Simulation summary

HSE06 + SOC predicts that HfBa$_{2}$Se$_{4}$ (I4/mmm) has a conductivity-to-relaxation-time ratio (undoped, a direction, 600 K) of 0.00034 ×10¹⁸ per Ω m s, a conductivity-to-relaxation-time ratio (undoped, a direction, 900 K) of 0.023 ×10¹⁸ per Ω m s, a ratio of c-axis electrical conductivity to relaxation time at 600 K without doping of 7e-05 ×10¹⁸ per Ω m s and a ratio of c-axis electrical conductivity to relaxation time at 900 K without doping of 0.0037 ×10¹⁸ per Ω m s.
HSE06 + SOC predicts that Sc$_{2}$CaSe$_{4}$ (P2/m) has a σ/τ (undoped, 900 K) of 0.00086 ×10¹⁸ per Ω m s.
r2SCAN + SOC gives Sb$_{2}$SeS$_{2}$ (Pnma) (remark: The undoped crystal's own electrons and holes change the coefficient by 10 μV/K or more up to 10¹⁸ per cm³ at 600 K and up to 10¹⁹ at 900 K, and the second set's often at heavier doping and lower temperature too. Those values, of which some even have their sign reversed, hang on the gap, and on giving electrons and holes the same relaxation time. r2SCAN usually makes a gap too narrow. HSE06 gives these bands a gap of 0.73 eV) a ratio of c-axis electrical conductivity to relaxation time at 300 K without doping of 3.8e-05 ×10¹⁸ per Ω m s, a ratio of c-axis electrical conductivity to relaxation time at 600 K without doping of 0.016 ×10¹⁸ per Ω m s and a ratio of c-axis electrical conductivity to relaxation time at 900 K without doping of 0.13 ×10¹⁸ per Ω m s.
HSE06 + SOC predicts that bismuth tellurium chloride (P6$_{3}$mc) has a conductivity-to-relaxation-time ratio (undoped, a direction, 600 K) of 0.0024 ×10¹⁸ per Ω m s, a conductivity-to-relaxation-time ratio (undoped, a direction, 900 K) of 0.051 ×10¹⁸ per Ω m s, a ratio of c-axis electrical conductivity to relaxation time at 600 K without doping of 0.00074 ×10¹⁸ per Ω m s and a ratio of c-axis electrical conductivity to relaxation time at 900 K without doping of 0.013 ×10¹⁸ per Ω m s.
r2SCAN + SOC gives TiHfS$_{6}$ (Pm) (remark: The undoped crystal's own electrons and holes change the coefficient by 10 μV/K or more up to 10¹⁹ per cm³ at 900 K, and the second set's often at heavier doping and lower temperature too. Those values hang on the gap, and on giving electrons and holes the same relaxation time. r2SCAN usually makes a gap too narrow. HSE06 gives these bands a gap of 1.46 eV) an intrinsic σ/τ along the most conductive axis at 600 K of 0.0050 ×10¹⁸ per Ω m s, an intrinsic σ/τ along the most conductive axis at 900 K of 0.15 ×10¹⁸ per Ω m s, a σ/τ (no doping, second principal direction, T = 600 K) of 0.0021 ×10¹⁸ per Ω m s, a σ/τ (no doping, second principal direction, T = 900 K) of 0.045 ×10¹⁸ per Ω m s, a lowest principal conductivity over scattering time at 600 K without doping of 0.00015 ×10¹⁸ per Ω m s and a lowest principal conductivity over scattering time at 900 K without doping of 0.0039 ×10¹⁸ per Ω m s.
r2SCAN + SOC predicts that Se$_{2}$S (C2) has an intrinsic σ/τ along the most conductive axis at 900 K of 0.0034 ×10¹⁸ per Ω m s, a σ/τ (no doping, second principal direction, T = 900 K) of 0.0017 ×10¹⁸ per Ω m s and a lowest principal conductivity over scattering time at 900 K without doping of 0.0013 ×10¹⁸ per Ω m s.
HSE06 + SOC gives Pd$_{2}$BaP$_{4}$ (I4/mmm) a σ/τ (undoped, 300 K) of 140 ×10¹⁸ per Ω m s, a σ/τ (undoped, 600 K) of 140 ×10¹⁸ per Ω m s and a σ/τ (undoped, 900 K) of 150 ×10¹⁸ per Ω m s.
HSE06 + SOC predicts that CuPtGaO4 (Imma) has a σ/τ (undoped, 900 K) of 0.0018 ×10¹⁸ per Ω m s.